DFT results

Formula & Symmetry & System & Functional & Thermoelectric power for 10²⁰ electrons/cm³ at 900 K assuming a relaxation time inversely proportional to the density of states [μV/K] & p-type Seebeck coefficient S (10²⁰ cm⁻³, 900 K, DOS-proportional scattering) [μV/K] \\
\hline
bismuth magnesium telluride Bi2MgTe4 & R-3m & temperature: 900, bands: hse06, doping: 20 & Boltzmann transport with scattering in proportion to the density of states (r2SCAN's bands fitted to HSE06's, with spin-orbit coupling) & -34 & 69 \\